{"compound": "Lu2Co3Ga", "space_group": "#194", "system": "(10-12)-oriented surface", "method": "RPBE", "adsorption energy of whole N2 in RPBE [eV]": -0.65}
{"compound": "Hf3ZrN4", "space_group": "P63/mmc", "system": "(10-10) surface", "method": "RPBE", "adsorption energy of whole N2 in RPBE [eV]": -0.86}